Simulation summary

| Compound | Symmetry | Functional | Remark | Result |
|---|---|---|---|---|
| SrMn₃(P₂O₇)₂ | P2₁/c, no. 14 | r2SCAN+U | the magnetic order is undecided | net moment per formula unit 5.00 μB |
| Mn₃CoP₄ | Pm, no. 6 | r2SCAN meta-GGA | - | net magnetic moment 0.00 μB/formula unit |
| RhV₇S₁₄ | P3̄, no. 147 | r2SCAN meta-GGA | the magnetic order is undecided | total spin moment 6.37 μB per formula unit |
| RhTaO₄ | Cmm2, no. 35 | r2SCAN meta-GGA | - | net moment per formula unit 0.00 μB |
| ScFeBC | P4mm, no. 99 | DFT (PBEsol) | another spin order may be lower | magnetic moment per formula unit 1.50 μB |
| MnCo₅ | Cmmm, no. 65 | r2SCAN meta-GGA | - | total spin moment per formula unit 12.50 μB |
| bismuth(III) selenide | Imm2, no. 44 | r2SCAN+rVV10 | - | magnetic moment 0.00 μB/formula unit |
| RbO3 | Amm2 | r2SCAN meta-GGA | - | magnetic moment 0.00 μB per formula unit |
| PbLaSn₂SiP₃S₁₂ | P1, no. 1 | r2SCAN meta-GGA | - | M_tot per f.u. 0.00 μB |
| Y₂GaS | Cmcm, no. 63 | r2SCAN+rVV10 | - | magnetic moment 0.00 μB per formula unit |
| hafnium silicate | I4₁/amd, no. 141 | r2SCAN meta-GGA | - | net magnetic moment 0.00 μB per formula unit |
| VNCl | Cmmm, no. 65 | DFT-LDA | - | total spin moment 0.45 μB/formula unit |
| BeZn₂P₂ | I4̄2d, no. 122 | r2SCAN meta-GGA | - | M_tot per f.u. 0.00 μB |
| Ca₂PbAlF₉ | P1̄, no. 2 | r2SCAN meta-GGA | - | M_tot per f.u. 0.00 μB |
| AcB₆ | P6/mmm, no. 191 | r2SCAN meta-GGA | - | total spin moment per formula unit 0.00 μB |
| CoCu₇ | Fmmm, no. 69 | r2SCAN+rVV10 | - | total spin moment 0.00 μB/formula unit |
| Tm₃Rh₄Cd | R3̄m, no. 166 | r2SCAN meta-GGA | 4f moments left out | magnetic moment 0.00 μB/formula unit |
| TaMo₄Ga | Cmmm, no. 65 | r2SCAN meta-GGA | - | magnetic moment per formula unit 0.00 μB |
| Sc₉Rh₁₂Hg₅ | Cmmm, no. 65 | r2SCAN meta-GGA | - | magnetic moment per formula unit 0.00 μB |
| Cs₅Te₃ | I4/m, no. 87 | r2SCAN meta-GGA | - | net magnetic moment 0.00 μB/formula unit |
| K2Li4Mn2O5 | P21/c | r2SCAN meta-GGA | - | net moment 0.00 μB/formula unit |
| Pt7Ga | Fm-3m | r2SCAN meta-GGA | - | M_tot per f.u. 0.00 μB |
| BaFe2O2S2 | C2/m | r2SCAN meta-GGA | - | magnetic moment per formula unit 0.00 μB |
| TiMoO₂(PO₄)₂ | P4/n, no. 85 | r2SCAN+rVV10 | - | magnetic moment per formula unit 0.00 μB |
| ReCoCu₂AuGe | P3m1, no. 156 | r2SCAN meta-GGA | - | total spin moment 2.76 μB/formula unit |
| CoNiAl | P3m1, no. 156 | DFT (PBE) | another spin order may be lower | magnetic moment 1.25 μB per formula unit |
| NaBaBiF₆ | P3, no. 143 | HSE06 hybrid DFT | - | magnetic moment per formula unit 0.00 μB |
| SnMn4Se2Te3 | I-4m2 | HSE06 hybrid DFT | another spin order may be lower | magnetic moment 20.00 μB/formula unit |
| SmSF | P4/nmm, no. 129 | r2SCAN meta-GGA | other calculations of this phase find no net moment | net moment per formula unit 5.00 μB |
| Fe₆CuSn₄ | R3̄m, no. 166 | RPBE | another spin order may be lower | total magnetic moment 12.66 μB per formula unit |
| YRu₂Si₂ | P4/nmm, no. 129 | r2SCAN meta-GGA | - | magnetic moment 0.00 μB/formula unit |
| ZrIr2 | I41/amd | r2SCAN meta-GGA | - | net magnetic moment 0.00 μB/formula unit |